Calculated properties

* TlBiO4 (Cmmm): r2SCAN meta-GGA (remark: doubtful: the cells may differ in a second way, such as a distortion that only some of them made, so their differences needn't come from the stated change) crystallographic density D$_{x}$ 9.242 g/cc, average nearest-neighbour interatomic distance 2.122 angstrom, unit cell dimension a 6.961 angstrom, b-axis length 7.266 angstrom, length of lattice vector c 3.392 angstrom, mean interatomic distance between thallium and its 6 nearest neighbouring atoms 2.237 angstrom
* Zn8Si (I4/mmm): r2SCAN meta-GGA L* value 93, CIELAB a* (+ red, − green) 2, color parameter b* 4, chroma (C*$_{ab}$) 4